DFT results

## tantalum(110) on top of lanthanum oxychloride (001)
r2SCAN+rVV10 results
remark: this method failed a lab check: a work of adhesion's change between two substrates
interfacial cleavage energy: 0.67 J/m2
work of adhesion (limited to the metal's work of cohesion): 0.67 J/m2
θc: 140 °

## cubic sodium chloride (100)/monoclinic SrGa4O7(110) stack
r2SCAN+rVV10 results
work of separation (WoS): 0.806 J/m2
minimum atom–atom distance between film and substrate: 2.18 Å
interfacial dipole energy: -0.432 eV

## cubic FeNi3(111)/hexagonal YCu5(0001) stack
r2SCAN+rVV10 results
work of separation (WoS): 3.83 J/m2
minimum atom–atom distance between film and substrate: 2.48 Å
contact potential difference V_CPD: 1.00 eV

## Fm-3m NaBr(100) on R-3m RbLaO2(10-14)
r2SCAN+rVV10 results
work of separation (WoS): 0.264 J/m2
minimum atom–atom distance between film and substrate: 2.28 Å
interfacial dipole energy: 0.369 eV

## F-43m BAs(110) on Fm-3m MgS(100)
r2SCAN+rVV10 results
work of separation (WoS): 0.28 J/m2
minimum atom–atom distance between film and substrate: 2.02 Å
interfacial dipole energy: 0.83 eV

## CsCl-type TbMg(110)/orthorhombic trinickel boride (011) stack
r2SCAN+rVV10 results
work of separation (WoS): 4.08 J/m2
minimum atom–atom distance between film and substrate: 2.45 Å
contact potential difference V_CPD: -1.14 eV

## Pm-3m YPt3(111) on R-3m Bi2Te3(0001)
r2SCAN+rVV10 results
remark: this method failed a lab check: work of separation
work of separation (WoS): 1.42 J/m2

## cobalt(0001) on top of Ti-ended pentatitanium trisilicide (0001)
r2SCAN+rVV10 results
remark: this method failed its lab check
interfacial cleavage energy: 3.69 J/m2
work of adhesion (limited to the metal's work of cohesion): 3.69 J/m2
θc: 63 °

## tetragonal germanium dioxide (110)/orthorhombic rhodium(III) sulfide (100) stack
r2SCAN+rVV10 results
work of separation (WoS): 0.90 J/m2
minimum atom–atom distance between film and substrate: 1.65 Å
interfacial dipole energy: 0.80 eV

## tetragonal Y2BiO2(103)/rhombohedral LaCuO2(01-12) stack
r2SCAN+rVV10 results
remark: this method failed a lab check: work of separation
work of separation (WoS): 1.11 J/m2

## F-43m SiGe(110) on P-3m1 SrMg2As2(0001)
r2SCAN+rVV10 results
work of separation (WoS): 0.92 J/m2
minimum atom–atom distance between film and substrate: 2.46 Å
interfacial dipole energy: 1.51 eV

## cubic HoTl(111)/fcc copper(111) stack, fit 2
r2SCAN+rVV10 results
work of separation (WoS): 2.41 J/m2
minimum atom–atom distance between film and substrate: 2.67 Å
contact potential difference V_CPD: -0.732 eV

## hexagonal yttrium disilicide (10-11)/orthorhombic nickel monosilicide (001) stack
r2SCAN+rVV10 results
work of separation (WoS): 2.20 J/m2
minimum atom–atom distance between film and substrate: 2.32 Å
contact potential difference V_CPD: -0.530 eV

## P63/mmc Os(0001) on Pnma TiSi(001)
r2SCAN+rVV10 results
work of separation (WoS): 4.36 J/m2
minimum atom–atom distance between film and substrate: 2.35 Å
contact potential difference V_CPD: 1.42 eV

## rhombohedral magnesium titanate (0001)/rhombohedral zinc metatitanate (0001) stack
r2SCAN+rVV10 results
work of separation (WoS): 2.31 J/m2
minimum atom–atom distance between film and substrate: 2.16 Å
interfacial dipole energy: -0.466 eV

## potassium(110) on top of yttrium monosilicide (010)
r2SCAN+rVV10 results
interfacial cleavage energy: 0.57 J/m2
work of adhesion (limited to the metal's work of cohesion): 0.26 J/m2
θc: 0 °
film–substrate separation: 3.22 Å

## monoclinic lanthanum disilicate (001)/orthorhombic Bi2TeO6(110) stack
r2SCAN+rVV10 results
work of separation (WoS): 1.47 J/m2
minimum atom–atom distance between film and substrate: 2.16 Å

## R-3c Al2O3(01-12) on R-3m CdCN2(01-12), fit 2
r2SCAN+rVV10 results
work of separation (WoS): 1.26 J/m2
minimum atom–atom distance between film and substrate: 2.01 Å
interfacial dipole energy: 1.21 eV

## cubic lanthanum aluminate (110)/cubic Ca3SnO(110) stack
r2SCAN+rVV10 results
work of separation (WoS): 1.02 J/m2
minimum atom–atom distance between film and substrate: 2.16 Å
interfacial dipole energy: 0.0765 eV

## Au(111) on Ta2O5(100) (B-type pentoxide structure)
r2SCAN+rVV10 results
remark: this method failed a lab check: a work of adhesion's change between two substrates
interfacial cleavage energy: 0.590 J/m2
work of adhesion (limited to the metal's work of cohesion): 0.594 J/m2
θc: 121 °

## P-3m1 La2O3(01-11) on R-3m GeSb2Te4(0001)
r2SCAN+rVV10 results
work of separation (WoS): 0.37 J/m2
minimum atom–atom distance between film and substrate: 3.10 Å
interfacial dipole energy: -0.29 eV

## P63/mmc MoSe2(0001) on I4/mmm Cs2HgO2(001)
r2SCAN+rVV10 results
work of separation (WoS): 0.237 J/m2
minimum atom–atom distance between film and substrate: 3.68 Å
interfacial dipole energy: 1.50 eV

## rhombohedral NaTmS2(10-14)/cubic rubidium telluride (110) stack
r2SCAN+rVV10 results
work of separation (WoS): 0.34 J/m2
minimum atom–atom distance between film and substrate: 3.13 Å
interfacial dipole energy: 0.62 eV

## rhombohedral nickel titanate (0001)/rhombohedral ZnPdF6(0001) stack
r2SCAN+rVV10 results
work of separation (WoS): 2.00 J/m2
minimum atom–atom distance between film and substrate: 2.00 Å
interfacial dipole energy: -3.73 eV